Compound  Space group  System  Theory  Remark  Magnetization M [μB/atom]
Lu4PtTe4  P-43m, No. 215  -  r2SCAN+rVV10  -  0.00
GdAlSi2  P-3m1, No. 164  -  r2SCAN  -  0.00
SnMoF5  C2/c, No. 15  -  r2SCAN+U  -  0.00
Cs2C7N10  P1, No. 1  -  r2SCAN+rVV10  -  0.00
BI3  P63/mmc  -  r2SCAN+D4  -  0.00
barium metaniobate  P-3c1, No. 165  -  r2SCAN  -  0.00
MgSb2Te4  R-3m, No. 166  -  rev-vdW-DF2  -  0.00
B1 terbium monotelluride  -  -  r2SCAN  4f moments left out  0.00
Cs2MnBr6  Fm-3m, No. 225  -  PBE  -  0.00
Mg4Hf3TiRh8  Pm-3m, No. 221  -  PBEsol  -  0.00
Zr8H9  F-43m, No. 216  -  PBEsol  -  0.00
Mg2B3N3Te2  P321, No. 150  -  HSE06+D3  -  0.00
CsFeTiO4  Pmma  -  r2SCAN  -  0.00
PbZnF4  I41/a, No. 88  -  r2SCAN  -  0.00
LiCuCoF6  Cmmm, No. 65  -  r2SCAN+U  -  0.00
rock-salt YBi  Fm-3m  -  r2SCAN+rVV10  -  0.00
Bi2Sb2Te2S  R-3m  -  rev-vdW-DF2  -  0.00
Li7Ga2  P-3m1  -  PBE  -  0.00
lithium ruthenate  C2/m, No. 12  -  r2SCAN  the magnetic order is undecided  0.33
PrPtSb  P63mc, No. 186  -  r2SCAN+rVV10  4f moments left out  0.00
zircon-type holmium vanadate  -  -  r2SCAN  4f moments left out  0.00
K3Y(BO3)2  P-3m1, No. 164  -  r2SCAN  -  0.00
BaCo2As2  I4/mmm  (101) surface, 7.4 Å film  WC  -  0.00
CaAcTeI3  P21/m, No. 11  -  r2SCAN+rVV10  -  0.00
Re4CoAl4  I4mm, No. 107  -  r2SCAN  -  0.06
TlBa2TaO6  I4/m, No. 87  -  r2SCAN  -  0.00
cobalt(III) oxide hydroxide  Fdd2, No. 43  -  r2SCAN  -  0.00
RbCuCoF7  P21, No. 4  -  r2SCAN+U  -  0.20
UO2(SO3)  P21/m  -  r2SCAN  -  0.00
Ti5Se4S2Cl8  P3, No. 143  -  r2SCAN+rVV10  -  0.00
CoRuSe4  P21/c  -  r2SCAN  -  0.17
Cs2SeCl6  Fm-3m  -  r2SCAN+rVV10  -  0.00